Simulation summary

Compound; Space group; Method; Result
Lu3AlO6; R-3; r2SCAN; "unit cell volume (hexagonal axes) 741.6 Å³; number of atoms in the cell 60"
orthorhombic La2Ni3; Cmce, #64; r2SCAN+rVV10; conventional cell volume (20 atoms) 372.8 Å³